First-principles data

TmFe₂O₄ [C2/m, No. 12] by r²SCAN+U -> elastic constant C44 78.6 GPa, elastic constant C55 75.2 GPa, elastic constant C66 59.0 GPa, elastic constant C15 9.8 GPa, elastic constant C25 -5.1 GPa, elastic constant C35 -6.5 GPa
Y₂CN₂O₂ [P6₃/mmc, No. 194], +1.5% [0001] uniaxial strain by PBEsol (remark: without LO-TO splitting) -> highest Γ-point phonon frequency 2193 cm-1
TiNiCo₄ [F4̄3m, No. 216] by optB88-vdW -> average DOS within approximately ±0.2 eV of the Fermi level 1.616 states/eV per atom, spin polarization around the Fermi energy -70.53 %, largest local spin magnetic moment μ_spin 1.334 μ_B
Zr₃O₃N₂ [Cm, No. 8] by r²SCAN (remark: signs depend on the cell's orientation) -> piezoelectric constant e11 -0.01 C/m2, piezoelectric constant e12 -0.16 C/m2, piezoelectric constant e13 -0.21 C/m2, piezoelectric constant e15 -0.02 C/m2, piezoelectric constant e24 -0.14 C/m2, piezoelectric constant e26 -0.07 C/m2
PdS2O7 [P21/c] by r²SCAN shifted to the HSE06 gap -> photon energy at which the direct absorption coefficient reaches 1 μm⁻¹ 3.60 eV, calculated excess of the optical onset over the energy gap 0.03 eV, photon energy at which the direct absorption coefficient reaches 10 μm⁻¹ 3.65 eV, linear absorption coefficient (direct transitions, 589 nm) 0.00 per μm, theoretical maximum power conversion efficiency of a 0.5 μm thick solar cell from direct absorption 0.9 %
rhombohedral Lu₆MoO₁₂ by r²SCAN -> formation enthalpy -3.53 eV atom⁻¹
Sc₂Sn₃ [Fdd2, No. 43] by r²SCAN -> optical dielectric constant (real part, 633 nm) -2.8, imaginary permittivity ε″ at 633 nm 26
Nb₂AuSn [P4/mmm, No. 123] by r²SCAN -> reflectivity (450 nm) 46 %, reflectivity (550 nm) 48 %, reflectivity (633 nm) 53 %, reflectivity (650 nm) 54 %
LaSiAsPH [Pca2₁, No. 29] by HSE06 -> calculated smallest direct gap 1.17 eV
Sc₄Mg₃Cu [P4/mmm, No. 123] by LDA -> shear modulus μ 29 GPa, elastic modulus (E) 76 GPa
Zr4CoCu3 [Pmm2] by r²SCAN -> logarithmic derivative of the magnetic moment with respect to volume 2.03, K 126 GPa
GdCuO3 [Pnma] by r²SCAN and HSE06 -> static dielectric constant κ 14.3